First-principles data

formula, theory, remark, result
Co₂MnSn (110) [Fm-3m]/titanium aluminide (110) [P4/mmm], r2SCAN+rVV10, -, work of separation 3.31 J/m²; shortest distance across 2.37 Å; contact potential 0.41 eV
trinickel diselenide (10-11) [R32]/barium nickelate (11-20) [P6₃/mmc], r2SCAN+rVV10, this method failed a lab check: work of separation, work of separation 0.975 J/m²
Pm-3m RuAl(110) on P31c Si3N4(10-10), r2SCAN+rVV10, this method failed a lab check: work of separation, work of separation 2.53 J/m²
cadmium tin arsenide (110) [I-42d]/beryllium sulfide (110) [F-43m], r2SCAN+rVV10, -, work of separation 0.28 J/m²; shortest distance across 2.33 Å; interface dipole -0.50 eV
gallium arsenide (100) [F-43m]/magnesium fluoride (100) [P4₂/mnm], r2SCAN+rVV10, -, work of separation 0.214 J/m²; shortest distance across 2.29 Å; interface dipole 0.0530 eV
P63/mmc WS2(0001) on R-3 ZnPdF6(01-12), r2SCAN+rVV10, -, work of separation 0.31 J/m²; shortest distance across 2.76 Å; interface dipole -2.21 eV
Pm-3m CuAu3(110) on P-4m2 Si3Ge(112) [diamond structure (110)], r2SCAN+rVV10, this method failed a lab check: work of separation, work of separation 2.72 J/m²
Y₂MoO₆ (100) [C2/c]/barium tungstate (112) [I4₁/a], r2SCAN+rVV10, -, work of separation 1.03 J/m²; shortest distance across 1.99 Å; interface dipole 0.13 eV
praseodymium (0001) [P6₃/mmc]/tantalum nitride (100) [Fm-3m], r2SCAN+rVV10, -, work of separation 2.55 J/m²; shortest distance across 2.51 Å; contact potential 0.333 eV
thallium iodide (010) [Cmcm]/copper indium diselenide (101) [I-42d], r2SCAN+rVV10, -, work of separation 0.300 J/m²; shortest distance across 2.66 Å; interface dipole -0.891 eV
iron carbide (010) [Pnma]/ferric oxide (0001) [R-3c], r2SCAN+rVV10, this method failed a lab check: work of separation, work of separation 3.30 J/m²
HZO (001) [P-1] [baddeleyite (001)]/tungsten trioxide (001) [P4/nmm], r2SCAN+rVV10, -, work of separation 1.52 J/m²; shortest distance across 1.88 Å
Ni₃Sn₄ (001) [C2/m]/thorium monoselenide (100) [Fm-3m], r2SCAN+rVV10, -, work of separation 1.50 J/m²; shortest distance across 2.42 Å; contact potential 1.77 eV
P63/mmc Pt2B(0001) on P-3c1 Mg4Nb2O9(0001), r2SCAN+rVV10, this method failed a lab check: work of separation, work of separation 0.96 J/m²
"nickel diantimonide (010) [Pnnm]/iridium (100) [Fm-3m], coincidence cell 3", r2SCAN+rVV10, -, work of separation 3.15 J/m²; shortest distance across 2.56 Å; contact potential -0.941 eV
P63/m Si3N4(11-20) on P4/nbm BaAl2Te4(100), r2SCAN+rVV10, -, work of separation 1.40 J/m²; shortest distance across 1.82 Å; interface dipole 1.85 eV
Im-3m K(111) on P-3m1 HfSe2(0001), r2SCAN+rVV10, this method failed a lab check: work of separation, work of separation 0.898 J/m²
HfSiS (001) [P4/nmm]/SRO (101) [Pnma], r2SCAN+rVV10, -, work of separation 1.23 J/m²; shortest distance across 2.08 Å; contact potential -0.04 eV
"lanthanum oxyfluoride (100) [P4/nmm]/neodymium oxyselenide (01-11) [P-3m1], coincidence cell 3", r2SCAN+rVV10, -, work of separation 0.991 J/m²; shortest distance across 2.34 Å; interface dipole -1.43 eV
Fm-3m ThP(100) on P6/mmm LaZn5(10-10), r2SCAN+rVV10, -, work of separation 1.86 J/m²; shortest distance across 2.34 Å; contact potential -1.27 eV
P42/n Zr3Ge(110) on P6/mmm TaB2(0001), r2SCAN+rVV10, -, work of separation 6.48 J/m²; shortest distance across 2.39 Å; contact potential -2.57 eV
silver (111) deposited on ruthenium monosilicide (110), r2SCAN+rVV10, -, work of separation 2.35 J/m²; work of adhesion (at most twice the metal's surface energy) 2.35 J/m²; contact angle 26 degrees; spacing 2.41 Å
niobium-tin (100) [Pm-3n]/niobium-germanium (100) [Pm-3n], r2SCAN+rVV10, -, work of separation 4.83 J/m²; shortest distance across 2.59 Å; contact potential -0.386 eV
2L-PdAsS, r2SCAN+rVV10, this method failed a lab check: work of separation, work of separation 0.451 J/m²
silicon disulfide (010) [Ibam]/germanium telluride (11-20) [R3m], r2SCAN+rVV10, -, work of separation 0.185 J/m²; shortest distance across 3.55 Å; interface dipole -0.116 eV
Bi₁₂GeO₂₀ (100) [I23]/Ca₃VN₃ (100) [Cmcm], r2SCAN+rVV10, -, work of separation 1.41 J/m²; shortest distance across 2.21 Å; interface dipole 1.74 eV
platinum manganese (110) [P4/mmm]/Cr₅B₃ (001) [I4/mcm], r2SCAN+rVV10, -, work of separation 5.60 J/m²; shortest distance across 2.47 Å; contact potential 0.236 eV
Ru(0001) on B-ended ScB2(0001) (aluminium diboride structure), r2SCAN+rVV10, -, work of separation 5.90 J/m²; work of adhesion (at most twice the metal's surface energy) 5.90 J/m²; contact angle 35 degrees; spacing 1.74 Å
P63/mmc BN(0001) on F-43m SiC(110), r2SCAN+rVV10, -, work of separation 0.371 J/m²; shortest distance across 3.17 Å; interface dipole -0.563 eV
"aluminum arsenide (110) [F-43m]/cobalt(II,III) oxide (110) [Fd-3m]", r2SCAN+rVV10, -, work of separation 2.00 J/m²; shortest distance across 1.78 Å; interface dipole 0.154 eV
I41/amd CaCrO4(100) on I-42d CuGaS2(101), r2SCAN+rVV10, -, work of separation 0.38 J/m²; shortest distance across 1.94 Å; interface dipole -0.36 eV
ditantalum boride (001) [I4/mcm]/platinum manganese (001) [P4/mmm], r2SCAN+rVV10, -, work of separation 3.99 J/m²; shortest distance across 2.70 Å; contact potential 0.63 eV